[r2SCAN+rVV10] Ag2CuPTe4 (I-4), neutral Cu vacancy: total magnetic moment change ΔM upon vacancy formation = 0.00 μB
[DFT-HSE06] AgNaO (I4/mmm, tetragonal), neutral O vacancy (V_O): total magnetic moment change ΔM upon vacancy formation = 0.00 μB
[DFT-r2SCAN] CoLi5N3 (Imm2, orthorhombic), neutral N vacancy (V_N): total magnetic moment change ΔM upon vacancy formation = 1 μB
[r2SCAN+rVV10] TaCu2RbTe4 (Ama2, orthorhombic), neutral Cu vacancy (V_Cu): total magnetic moment change ΔM upon vacancy formation = 0.00 μB
[DFT-r2SCAN] Ga2Pd (Im-3m, cubic), neutral Pd vacancy (V_Pd): total magnetic moment change ΔM upon vacancy formation = 0.00 μB
[r2SCAN+rVV10] AgLa3Sb2Te2 (I2_12_12_1, orthorhombic), neutral Ag vacancy (V_Ag): total magnetic moment change ΔM upon vacancy formation = 0.00 μB
[DFT-r2SCAN] AuLaSb2 (P4/nmm, tetragonal), neutral Sb vacancy (V_Sb): total magnetic moment change ΔM upon vacancy formation = 0.00 μB
[DFT-r2SCAN] wittichenite Cu3BiS3, neutral Cu vacancy (V_Cu): total magnetic moment change ΔM upon vacancy formation = 0.00 μB